Calculated properties

Q: What does DFT-PBEsol give for Hf4Pd intermetallic in I4/mmm?
A: The lowest optical phonon at the zone centre (negative if imaginary) is 64.34 cm⁻¹.